First-principles data

Calculations on a Nb atom occupying a Ti lattice site in h-BTO (on the 2a site, fractional coordinates 0, 0, 0) with HSE06 hybrid DFT (remark: further charges may be stable; The perfect crystal gains by a distortion that a defect or a carrier set off in another calculation, so it is probably unstable at 0 K, and these numbers are for the undistorted form) yield a transition level ε(+1/0) measured from the VBM of 3.32 eV and a transition level ε(+1/0) measured down from the CBM of 0.00 eV.

Calculations on a native W interstitial in tetragonal strontium tungstate with r2SCAN with HSE06 band edges (remark: further charges may be stable) yield a transition level ε(+1/0) measured from the VBM of 4.12 eV and a transition level ε(+1/0) measured down from the CBM of 1.92 eV.

With DD-RSH-CAM, we obtain for an O antisite on the S site in Y3ONS2 [C2/m] (on the 4i (0.22, 0, 0.15) site) a transition level ε(+1/0) measured from the VBM of 0.86 eV and a transition level ε(+1/0) measured down from the CBM of 2.94 eV.

With r2SCAN+rVV10 with HSE06 band edges, we obtain for Sr on Rb's site in RbTi2Br9 [P2/c] (remark: further charges may be stable) a transition level ε(+1/0) measured from the VBM of 1.83 eV and a transition level ε(+1/0) measured down from the CBM of 0.86 eV.